Ni3Sn2Sb2 [C2/m] by PBE => unit-cell volume (Z = 2) 261.3 Å³, volume per atom 18.66 Å³
Ti₂PdPtGe₂ [P-4m2] by PBEsol => volume of the conventional unit cell (Z = 1) 102.8 Å³
SrMg₂InGe [I4mm] by PET-MAD-S 1.6 (machine-learned potential) => conventional cell volume (30 atoms) 765.4 Å³, volume per atom 25.51 Å³
BaCdGa₃ [I-4m2] by TM => unit-cell volume (Z = 2) 227.8 Å³
Ga₃P₂As [Cmc2₁] by PBE => volume of the unit cell (Z = 4) 531.5 Å³
LaRu₂As₂ [I4/mmm] by HSE06 => cell volume V 183.6 Å³, number of atoms in the cell 10
NaLaUS₄ [Imma] by r2SCAN+rVV10 => cell volume V (Z = 4) 813.7 Å³
Hf4SiGe3 [Pm] by PET-OMat-S (machine-learned potential) => unit cell volume (8 atoms) 145.5 Å³
Sn₄Se₃S [C2] by r2SCAN => cell volume 445.6 Å³, number of formula units Z 2
Ga₂Si₂Se₇ [C2/m] by PBEsol => conventional cell volume 548.0 Å³, number of formula units Z 2, volume per atom 24.91 Å³
CaSnTe₂ [P4/mmm] by PBE => cell volume 131.8 Å³, number of formula units Z 1
B20 cobalt monosilicide by PBE => cell volume 86.89 Å³, number of atoms in the cell 8, volume per atom 10.86 Å³
MnRhCoGe [F-43m] by HSE06 => conventional cell volume (16 atoms) 210.1 Å³
Co₄Pd [R-3m] by r2SCAN+rVV10 => unit cell volume (hexagonal axes) 174.5 Å³, number of formula units Z 3
ScInAl2N4 [C2/m] by MACE-MPA-0 (machine-learned potential) => unit cell volume 165.2 Å³, number of atoms in the cell 16, volume per atom 10.32 Å³
Mg₂Cu [P6₃/mmc] by AM05 => conventional cell volume (Z = 2) 104.3 Å³, volume per atom 17.38 Å³
θ-dinickel silicide [P6₃/mmc] by PET-OMat-S (machine-learned potential) => unit cell volume (6 atoms) 65.68 Å³
Y₆C₂AsS₃ [C2/m] by r2SCAN => cell volume V 489.6 Å³, number of atoms in the cell 24, volume per atom 20.40 Å³
DyCu2Pb2 [I4/mmm] by PBEsol => cell volume 219.6 Å³, number of atoms in the cell 10
Mg₂BeF₆ [Pnma] by r2SCAN+U => volume of the conventional unit cell 379.1 Å³, number of atoms in the cell 36, volume per atom 10.53 Å³
RbZn2Br5 [C2] by SOGGA => unit cell volume (Z = 2) 503.0 Å³
Sn2P2Se6 [R-3] by HSE06+D3 => unit cell volume (hexagonal axes, Z = 3) 773.1 Å³, volume per atom 25.77 Å³
ZrRhCuSi₂ [I-4m2] by revTPSS => unit cell volume 145.2 Å³, number of formula units Z 2
Ti₃VN₅ [Cm] by PBEsol => conventional cell volume (Z = 2) 175.0 Å³, volume per atom 9.720 Å³
YHfCu6 [Pmm2] by r2SCAN => unit cell volume 119.9 Å³, number of atoms in the cell 8
InAl₃P₃Sb [P3m1] by r2SCANh => unit cell volume 189.7 Å³, number of atoms in the cell 8
BaPbSn2O6 [Amm2] by PBE => unit cell volume (Z = 2) 287.5 Å³
AlN [Fm-3m] by PBE+D3 => unit cell volume 66.25 Å³, number of atoms in the cell 8
CaAu2Ga8 [I4/mmm] by PBEsol => conventional cell volume 419.8 Å³, number of atoms in the cell 22
MnBi (manganese bismuth) [P6₃/mmc] by PBE => unit cell volume (Z = 2) 92.01 Å³
Ge₃Si₃N₈ [Imm2] by r2SCAN => conventional cell volume 254.1 Å³, number of atoms in the cell 28
dolomite (CaMgC₂O₆) by r2SCAN => conventional cell volume (hexagonal axes, 30 atoms) 319.3 Å³, volume per atom 10.64 Å³